Calculated properties

[GGA-PBEsol] triclinic CdZnSi₂Sb₃P (space group P1, #1): calculated band-gap energy = 0.50 eV
[MGGAC] triclinic Cd₂Zn₂Hg₂S₃Se₃ (space group P1, #1), ordering with P1 symmetry, 75% of pairs unlike: calculated band-gap energy = 1.49 eV
[HISS] HgHfCl6 (space group R-3), +3% uniaxial strain along [0001]: calculated band-gap energy = 3.94 eV
[HSE06] UHg2 (space group P6/mmm), +3.6% biaxial strain in the (0001) plane: calculated band-gap energy = 0.00 eV
[HSE06] tetragonal Ba₄Zr₃S₁₀ (space group I4/mmm, #139): calculated band-gap energy = 1.19 eV
[HSE06] orthorhombic HfPSe (space group Immm, #71): calculated band-gap energy = 0.00 eV
[r²SCAN+SOC] orthorhombic Sr₂Y₂CuAgSe₆ (space group Amm2, #38): calculated band-gap energy = 1.48 eV
[DD-r²SCANH with spin-orbit coupling] CuCdGaS3 (space group Cm): calculated band-gap energy = 1.52 eV
[GW (G0W0 from HSE06)] BeCd3S4 (space group I-42m): calculated band-gap energy = 3.09 eV
[HSE06] cubic HfVRhAl (space group F4̄3m, #216): calculated band-gap energy = 1.19 eV
[GGA-PBEsol] tetragonal Ti₃In (space group I4/mmm, #139), +2% uniaxial strain parallel to [001]: calculated band-gap energy = 0.00 eV
[HSE06] rhombohedral BiAlF₆ (space group R3̄, #148): calculated band-gap energy = 7.07 eV
[HSE06] Y2Ni2Zn (space group Immm): calculated band-gap energy = 0.00 eV
[r²SCAN] tetragonal strontium hafnium oxide (space group P4/mbm, #127): calculated band-gap energy = 4.31 eV [lab value: SrHfO3 (cubic perovskite, Pm-3m): band gap = 6.1 eV]
[HSE06] monoclinic Bi₂(SO₃)₂(SO₄) (space group C2/c, #15): calculated band-gap energy = 4.93 eV
[HSE06+D3(BJ)] monoclinic La₄SeS₃At₄ (space group Cm, #8): calculated band-gap energy = 2.96 eV